{"formula": "PdSn3", "sg": "Cmcm", "xc": "r²SCAN", "permittivity at 633 nm (ε1)": -20, "permittivity at 633 nm (ε2)": 26}
{"formula": "SnP2Se6", "sg": "R3", "case": "at 600 K", "xc": "r2SCAN+rVV10", "lattice thermal conductivity (a) [W/(m K)]": 1.4, "lattice thermal conductivity (b) [W/(m K)]": 1.4, "lattice thermal conductivity (c) [W/(m K)]": 0.42}
{"formula": "BaAlBrCl4", "sg": "C2/m", "xc": "r2SCAN+rVV10", "mean Bader charge (Ba) [e]": 1.61, "mean Bader charge (Al) [e]": 2.46, "mean Bader charge (Br) [e]": -0.75, "mean Bader charge (Cl) [e]": -0.83}
{"formula": "Ce4PuO10", "sg": "I4/mmm", "xc": "r2SCAN+U", "sizes of spin moments (with spin-orbit coupling, Pu) [μB]": 3.46}
{"formula": "Rb6TcF12", "sg": "P-1", "xc": "r²SCAN", "nearest neighbours (Tc–F) [Å]": 1.86, "nearest neighbours (Rb–F) [Å]": 2.62}
{"formula": "a-Sb0.5S0.28Te0.22", "xc": "r²SCAN", "remark": "a learned potential made the glass", "static dielectric constant": 33.861}
{"formula": "BaNiIrO6", "sg": "P312", "xc": "r2SCAN+U shifted to the HSE06 gap", "refractive index at 589 nm (across c)": 2.72, "refractive index at 589 nm (along c)": 2.64}
{"formula": "half-Heusler ThRhSb", "xc": "r2SCAN+rVV10 and r2SCAN", "remark": "signs depend on the cell's orientation", "piezoelectric strain coefficient (d14) [pC/N]": 6.9}
{"formula": "Nb6Mn5Ru (001) surface", "sg": "Immm", "case": "19.4 Å film", "xc": "HSE06", "density of states within about 0.2 eV of the Fermi level [states/eV per atom]": 0.359}
{"formula": "Co3Ni2O8 (100) surface", "sg": "C2/m", "case": "13.3 Å film", "xc": "PBEsol", "density of states within about 0.2 eV of the Fermi level [states/eV per atom]": 0.586, "spin polarisation near the Fermi level [%]": 37.86, "largest spin moment on one atom [μB]": 1.078}
{"formula": "C9H15NO2", "sg": "P1", "xc": "r2SCAN+rVV10", "energy above hull [meV/atom]": 107, "cohesive energy [eV/atom]": 4.54, "density [g/cm³]": 1.27}
{"formula": "CaY2BeO5", "sg": "Pna21", "xc": "HSE06", "lattice thermal conductivity along a at 300 K by the Boltzmann equation in HSE06 [W/(m K)]": 2.31, "lattice thermal conductivity along b at 300 K by the Boltzmann equation in HSE06 [W/(m K)]": 2.04, "lattice thermal conductivity along c at 300 K by the Boltzmann equation in HSE06 [W/(m K)]": 2.18, "free path beyond which half of the heat is carried at 300 K by the Boltzmann equation in HSE06 [nm]": 16.5, "mean lattice thermal conductivity with one isotope of each element at 300 K by the Boltzmann equation in HSE06 [W/(m K)]": 2.19, "share of the heat-carrying phonons' scattering that is by four-phonon collisions at 300 K by the Boltzmann equation in HSE06 [%]": 11.7}
{"formula": "ScGeSe", "sg": "P4/nmm", "xc": "PBEsol", "shear modulus [GPa]": 53, "Young's modulus [GPa]": 132}
{"formula": "Hg3AsSe4Br", "sg": "P63mc", "xc": "r2SCAN+rVV10", "remark": "without LO-TO splitting", "highest zone-center phonon [cm⁻¹]": 275}
{"formula": "Na2Cu2NpS4", "sg": "C2/m", "xc": "r²SCAN", "formation energy [eV per atom]": -1.25}
{"formula": "KTmS2", "sg": "R-3m", "case": "p-type transport", "xc": "r2SCAN + SOC", "highest power factor over relaxation time (300 K) [×10¹⁰ W/(m K² s)]": 8.2, "highest power factor over relaxation time (600 K) [×10¹⁰ W/(m K² s)]": 21, "highest power factor over relaxation time (900 K) [×10¹⁰ W/(m K² s)]": 38}
{"formula": "LaPd2Al10", "sg": "Fmmm", "xc": "r²SCAN", "formation energy [eV per atom]": -0.44}
{"formula": "CaVMoO6", "sg": "Cc", "xc": "r2SCAN+U", "bulk modulus [GPa]": 105}
{"formula": "SrAg3Ge2", "sg": "C2/m", "xc": "r²SCAN", "reflectance (450 nm) [%]": 41, "reflectance (550 nm) [%]": 44, "reflectance (633 nm) [%]": 49, "reflectance (650 nm) [%]": 50}
{"formula": "CoAg", "sg": "R-3m", "case": "spins ferromagnetic", "xc": "PBEsol", "magnetic moment [μB per atom]": 0.85}
{"formula": "L12 TiCo3", "sg": "Pm-3m", "case": "-1.2% biaxial strain in the (110) plane", "xc": "MEAM (force field)", "remark": "without LO-TO splitting", "highest zone-center phonon [cm⁻¹]": 294}
{"formula": "ScPt2Cu", "sg": "I4/mmm", "xc": "r²SCAN", "volume [Å³ per atom]": 15.2}
{"formula": "Mg3CdO4", "sg": "Cmmm", "xc": "PBEsol", "mean electronic relative permittivity": 3.926, "long-wavelength refractive index (mean over directions)": 1.982}
{"formula": "diamond (C)", "case": "Sn_C defect", "xc": "HSE06", "net spin moment (charge 0) [μB]": 0}